Crystal & Symmetry & Case & Functional & Remark & Result \\
\hline
tetragonal Au$_{6}$TaMg & P4/mmm & +2.4% biaxial strain in (100), no Poisson relaxation & HSE06 & - & computed band gap 0.0 eV \\
tetragonal IrNi$_{3}$Ca$_{2}$Ge$_{4}$ & P-4m2 & - & r2SCAN & - & states at Fermi level with spin-orbit coupling 0.38 per eV per atom \\
tetragonal Bi$_{3}$In$_{12}$Sb & P4/mmm & - & r2SCAN+rVV10 & - & resistivity times mean free path along worst axis 13.4 ×10⁻¹⁶ Ω m² \\
LaVO$_{4}$ (001) on a ZrSe$_{2}$ (0001) substrate & - & - & r2SCAN+rVV10 & - & work of separation 0.32 J/m²; shortest distance across 2.94 Å; interface dipole 0.14 eV \\
monoclinic SnY$_{4}$AsSe$_{2}$ & P2/m & 119Sn Mössbauer resonance & r2SCAN+rVV10 & - & isomer shift against CaSnO3 or SnO2 (Sn) 1.90 mm/s; quadrupole splitting (Sn) 0.09 mm/s; field gradient Vzz (Sn) -1.01 ×10²¹ V/m²; field gradient's asymmetry (Sn) 0.39 \\
orthorhombic CoZrGe$_{2}$ & Pbam & double counting: fixed, bands: r2scan, kelvin: 600 & r2SCAN+DMFT at 600 K with a fixed double counting, paramagnetic & - & paramagnet's gap by DMFT 0.0 eV; mass enhancement by DMFT 1.31; electronic heat capacity coefficient γ by DMFT, per formula unit 10.3 mJ/(mol K²); paramagnet's largest lasting local moment along one axis by DMFT 0.27 μB; largest instantaneous local moment along one axis by DMFT 1.42 μB \\
aragonite-type NdBO$_{3}$ & - & (001)-oriented surface, O-terminated, with Nd beneath, from the bulk band edges & HSE06 & 4f levels left out & surface electron affinity -0.3 eV \\
α-quartz SiO$_{2}$ & P3$_{2}$21 & defect pair of Na in an interstitial position and a C-for-O substitution & r2SCAN & C_O–Na_i(+3) may not be converged; the host may rearrange around C_O–Na_i(+3) & binding energy (positive if they attract) (C_O(+2) + Na_i(+1) → C_O–Na_i(+3)) -1.58 eV \\
Mg4Rh2PdAu & R-3m & - & r2SCAN & - & energy of formation -0.6 eV per atom \\
AcCrO4F & C2/m & - & r2SCAN & - & electron mass (at 4° from [10−1]) 2.6 m_e; electron mass (along b) 2.8 m_e; electron mass (at 16° from [101]) 2.8 m_e \\
YbRhSn & P-62m & (10-10) surface, ending in Yb over Rh & r2SCAN & - & work function 3.3 eV \\
As$_{29}$Ge$_{32}$Se$_{39}$ glass & - & - & r2SCAN+rVV10 & a learned potential made the glass & density 4.679 g/cm³; Young's modulus 29.3 GPa; mean coordination 2.95; mean bond length 2.447 Å; formation energy -0.0716 eV/atom \\
tetragonal PtS & P4$_{2}$/m & - & r2SCAN & - & rms displacement at 298 K (Pt, c) 0.063 Å; rms displacement at 298 K (Pt, perpendicular to c) 0.065 Å; rms displacement at 298 K (S, c) 0.063 Å; rms displacement at 298 K (S, perpendicular to c) 0.066 Å \\
tetragonal ordered Sn$_{0.5}$Ge$_{0.5}$O$_{2}$ & I4$_{1}$/a & - & r2SCAN & - & shear modulus 61 GPa; Young's modulus 166 GPa \\
TcCl4 & Pbca & - & r2SCAN+rVV10 & - & rms displacement along one axis at 0 K (Tc) 0.041 Å; rms displacement along one axis at 0 K (Cl) 0.061 Å \\
TiSb2 & I4/mcm & electrons & HSE06+SOC & - & highest power factor over relaxation time (300 K) 3.8 ×10¹⁰ W/(m K² s); highest power factor over relaxation time (600 K) 16 ×10¹⁰ W/(m K² s); highest power factor over relaxation time (900 K) 29 ×10¹⁰ W/(m K² s) \\
tetragonal Fe$_{2}$YSrO$_{5}$ & P4/mmm & - & PET-OMat-S (machine-learned potential) & - & elastic constant C44 45.12 GPa; Poisson's ratio (Hill average) 0.297; longitudinal speed of sound in a polycrystal 6.056 km/s; transverse speed of sound in a polycrystal 3.257 km/s; elastic Debye temperature 462.0 K \\
β-Si3N4 & P63/m & Au on Si's site & HSE06 & - & zero phonon line (hole capture at charge -3) 3.37 eV; relaxation energy (hole capture at charge -3) 0.99 eV; mean phonon energy (hole capture at charge -3) 64 meV; classical barrier to nonradiative capture (hole capture at charge -3) 1.43 eV; emission peak if radiative (hole capture at charge -3) 2.38 eV; emission width at 300 K (hole capture at charge -3) 0.64 eV \\
tetragonal Sn$_{2}$Mg$_{2}$Sr & I4/mmm & - & LDA & - & density of states within about 0.2 eV of the Fermi level 0.369 states/eV per atom \\
monoclinic GaInZnSe$_{2}$S$_{2}$ & C2 & absolute temperature 300 K & r2SCAN & - & frequency below which heat is carried (50%) 38 cm-1; frequency below which heat is carried (90%) 67 cm-1 \\
monoclinic Ir$_{3}$Ru$_{2}$Co & P2$_{1}$/m & - & r2SCAN & - & sizes of spin moments (with spin-orbit coupling, Co) 1.69 μB \\
tetragonal ThLaH$_{4}$ & I4$_{1}$/amd & - & r2SCAN & - & volume 14 Å³ per atom \\
monoclinic SnHfCa$_{2}$O$_{6}$ & P2$_{1}$/c & - & r2SCAN & - & electron density of states mass 0.76 m_e; effective density of conduction states at 300 K 1.7e+19 per cm³; distance to the next conduction band 0.04 eV; hole mass 4.1 m_e; hole density of states mass 11 m_e; effective density of valence states at 300 K 9.1e+20 per cm³ \\
tetragonal ordered AlAs$_{0.5}$P$_{0.5}$ & P-4m2 & O-for-P substitution & DD-RSH-CAM & - & transition level above valence band (+1/0) 1.71 eV; transition level below conduction band (+1/0) 0.40 eV; transition level above valence band (0/-1) 1.76 eV; transition level below conduction band (0/-1) 0.36 eV \\